DFT results

Q: What does r2SCAN+rVV10 give for amorphous Ge₀.₂₄As₀.₁Te₀.₄₂Se₀.₂₄ (remark: a learned potential made the glass)?
A: The electronic dielectric constant is 11.4 and the static dielectric constant is 19.6.

Q: What does HSE06 + SOC give for lanthanum scandium sulfide (LaSc₃S₆) [P2₁/m, monoclinic]?
A: The relaxation-time-normalized electrical conductivity of the undoped crystal along its most conductive axis at 900 K is 0.00071 ×10¹⁸ per Ω m s, the second-largest eigenvalue of the σ/τ tensor at zero doping and 900 K is 0.00067 ×10¹⁸ per Ω m s and the smallest eigenvalue of the σ/τ tensor at zero doping and 900 K is 0.00033 ×10¹⁸ per Ω m s.

Q: What does r2SCAN+rVV10 give for rubidium cadmium chloride (Rb₄CdCl₆) [R-3c, rhombohedral]?
A: The EFG V_zz (Cd) is -0.052 ×10²¹ V/m², the EFG asymmetry parameter η at the Cd site is 0.00, the EFG V_zz (Cl) is 6.41 ×10²¹ V/m², the EFG asymmetry parameter η at the Cl site is 0.18, the Cl quadrupolar coupling magnitude is 12.7 MHz and the highest nuclear quadrupole resonance frequency of chlorine is 6.37 MHz.

Task: estimate the r2SCAN meta-GGA result for AcPtBi [Pnma].
Answer: net spin moment 0.00 μB per atom